SrPbTe2 in No. 123 was studied in DFT-LDA (remark: doubtful: it includes the strain energy of another functional's geometry), where its energy of mixing from SrTe and PbTe in the Fm-3m structure equals 24.47 meV/atom.